Simulation summary

* AgC4N3 (space group R-3c): r²SCAN high-frequency dielectric constant ε∞ 3.66, lowest zone-centre optical mode frequency 62 1/cm, highest Γ-point phonon frequency including LO–TO splitting 2248 1/cm
* marcasite-type FeP2 (space group Pnnm): GGA-PBEsol high-frequency dielectric constant ε∞ 22.04, lowest zone-centre optical mode frequency 210 1/cm, highest Γ-point phonon frequency including LO–TO splitting 507 1/cm, mean Born dynamical charge on Fe -6.29 e, maximum principal refractive index n_max 5.07
* Sr3Lu(PO4)3 (space group R3c): r²SCAN high-frequency dielectric constant ε∞ 2.75, lowest zone-centre optical mode frequency -62 1/cm, highest Γ-point phonon frequency including LO–TO splitting 1142 1/cm
* β-Li2SO4 (space group P21/c): r²SCAN high-frequency dielectric constant ε∞ 2.22
* K2NiF4-type ZrBa2O4: r²SCAN high-frequency dielectric constant ε∞ 4.15, lowest optic-mode frequency ω_opt,min 82 1/cm, highest Γ-point phonon frequency including LO–TO splitting 643 1/cm, maximum principal refractive index n_max 2.06, largest principal component of the Born dynamical charge on zirconium 5.83 e
* Zr3GeO8 (space group I-42m): r²SCAN high-frequency dielectric constant ε∞ 4.79, lowest zone-centre optical mode frequency 134 1/cm, highest Γ-point phonon frequency including LO–TO splitting 798 1/cm, mean polar phonon frequency 195 1/cm
* M'-type erbium tantalate: r²SCAN high-frequency dielectric constant ε∞ 4.33, lowest zone-centre optical mode frequency 104 1/cm, highest Γ-point phonon frequency including LO–TO splitting 828 1/cm, mean polar phonon frequency 205 1/cm
* rhombohedral barium titanium oxide: DFT-LDA high-frequency dielectric constant ε∞ 6.24, lowest zone-centre optical mode frequency 158 1/cm, highest Γ-point phonon frequency including LO–TO splitting 701 1/cm, mean polar phonon frequency 167 1/cm [experiment: BaTiO3 (P4mm): electronic permittivity = 5.4]